First-principles data

Formula	Space group	System	Method	Force from third-order IFCs as % of that from second-order IFCs at classical thermal displacements	Percentage contribution of four-phonon processes to the scattering of heat-carrying phonons	100 × κ_C/(κ_P + κ_C)
Zn2Sn2SbP3	C2, No. 5	at 600 K	r2SCAN+rVV10	25	25	1